Formula  Symmetry  Case  Theory  Remark  Surface energy [J/m2]
cubic intermetallic TaMoNiAl  F-43m, #216  (110) facet, 8.7 Å thick  DFT (r2SCAN)  -  2.29
orthorhombic PtZnGe (platinum zinc germanide)  Pnma, #62  (112) facet  DFT (r2SCAN)  -  0.83
Ca3Al2Si3O12  Ia-3d  (100) surface  DFT (r2SCAN)  may be polar  1.83
orthorhombic intermetallic Ca₂Pd₃  Immm, #71  (103) facet  r2SCAN+rVV10  -  1.20
BaSiAs2  I-42d  (102) surface  r2SCAN+rVV10  -  0.75
orthorhombic CaGa₂N₂ (calcium gallium nitride)  Pnnm, #58  (110) facet  DFT (r2SCAN)  perhaps lowered by a distortion  1.33
orthorhombic Ba₂ZnS₃ (barium zinc sulfide)  Pnma, #62  (100) facet, terminated by half a plane of Ba over S  r2SCAN+rVV10  -  0.86
triclinic CuGaGeSiAs₂P₂  P1, #1  (110) facet  DFT (r2SCAN)  may be polar  0.99